First-principles data

[r2SCAN] ScInSSe (space group R3m): unit cell volume (hexagonal axes) = 293.6 Å³, number of formula units Z = 3, volume per atom = 24.46 Å³
[r²SCAN+rVV10] C11H14N2O4 (space group P21): unit cell volume (Z = 2) = 530.7 Å³
[PET-OMAD-S (machine-learned potential)] InAl5As4Sb2 (space group P3m1): unit cell volume = 307.4 Å³, number of formula units Z = 1, volume per atom = 25.61 Å³
[PBEsol] CaCuBi (space group F-43m): cell volume (Z = 4) = 284.5 Å³, volume per atom = 23.71 Å³
[r2SCAN] HfVCr (space group Imma): cell volume V (Z = 4) = 191.8 Å³
[SevenNet-0 (machine-learned potential)] TaMnNiAl (space group F-43m): unit cell volume = 215.7 Å³, number of atoms in the cell = 16
[r2SCAN] Sc2SiSe (space group P4/mmm): cell volume (4 atoms) = 81.64 Å³
[r2SCAN] Na2GaAlO4 (space group I-4): unit-cell volume (16 atoms) = 199.7 Å³